{"formula": "orthorhombic Ca2CdAs2", "sg": "Cmc21, No. 36", "xc": "HSE06 with spin-orbit coupling", "HSE06 Rashba coefficient αR at the VBM [eV Å]": 0.17, "Eg^dir − Eg (HSE06+SOC) [eV]": 0.00, "overall weight of one spin axis in the VB-edge spin texture with the HSE06 hybrid functional [%]": 70, "valley splitting at the valence band maximum (HSE06) [meV]": 0.000}
{"formula": "monoclinic CsBiF4", "sg": "P21, No. 4", "xc": "HSE06 with spin-orbit coupling", "HSE06 Rashba coefficient αR at the VBM [eV Å]": 0.11, "HSE06-calculated overall uniaxial share of spin polarisation at the conduction band edge [%]": 100, "Eg^dir − Eg (HSE06+SOC) [eV]": 0.02, "overall weight of one spin axis in the VB-edge spin texture with the HSE06 hybrid functional [%]": 81, "valley splitting at the valence band maximum (HSE06) [meV]": 0.000}
{"formula": "rhombohedral Bi2TeS2", "sg": "R3m, No. 160", "xc": "HSE06 with spin-orbit coupling", "HSE06 Rashba coefficient αR at the VBM [eV Å]": 2.14, "HSE06-calculated overall uniaxial share of spin polarisation at the conduction band edge [%]": 50, "Eg^dir − Eg (HSE06+SOC) [eV]": 0.00, "overall weight of one spin axis in the VB-edge spin texture with the HSE06 hybrid functional [%]": 50, "valley splitting at the valence band maximum (HSE06) [meV]": 0.000}
{"formula": "BiInTeSe2", "sg": "P3m1", "xc": "HSE06 with spin-orbit coupling", "HSE06 Rashba coefficient αR at the VBM [eV Å]": 1.82, "HSE06-calculated overall uniaxial share of spin polarisation at the conduction band edge [%]": 49, "Eg^dir − Eg (HSE06+SOC) [eV]": 0.11, "overall weight of one spin axis in the VB-edge spin texture with the HSE06 hybrid functional [%]": 50, "valley splitting at the valence band maximum (HSE06) [meV]": 0.000}